Y3Ru2Rh (Cmmm) by DFT (r2SCAN) → unit cell volume 470.9 Å³, number of atoms in the cell 24, volume per atom 19.62 Å³
rhombohedral Cd2TiNbO6 (No. 148) by DFT (r2SCAN) → unit cell volume (hexagonal axes, Z = 6) 887.4 Å³
tetragonal TaNbTe8 (No. 89) by DFT (PBE) → unit cell volume 304.4 Å³, number of formula units Z 1, volume per atom 30.44 Å³
thenardite-type cadmium orthosilicate by DFT (PBEsol) → unit cell volume (Z = 8) 697.4 Å³
trigonal Al3As2Sb (No. 156) by WC → unit cell volume (6 atoms) 149.4 Å³
monoclinic NiTa2S6 (No. 12) by DFT (r2SCAN) → unit cell volume 361.8 Å³, number of formula units Z 2, volume per atom 20.10 Å³
rhombohedral MnCo2Al4 (No. 166) by DFT (r2SCAN) → unit cell volume (hexagonal axes, Z = 3) 277.2 Å³, volume per atom 13.20 Å³
trigonal Cs3RbNa2As2 (No. 156) by MACE-MPA-0 (machine-learned potential) → unit cell volume 341.1 Å³, number of formula units Z 1
NbMoGe2 (P3m1) by DFT (LDA) → unit cell volume (Z = 2) 127.4 Å³
orthorhombic Cs2Tl2Br3Cl3 (No. 42) by DFT (LDA) → unit cell volume 1371 Å³, number of formula units Z 4
triclinic Ba4Mn3Po(PO4)8 (No. 2) by r2SCAN+U → unit cell volume (Z = 1) 659.5 Å³
tetragonal silicon monoselenide (SiSe) (No. 138) by r2SCAN+rVV10 → unit cell volume (Z = 16) 851.5 Å³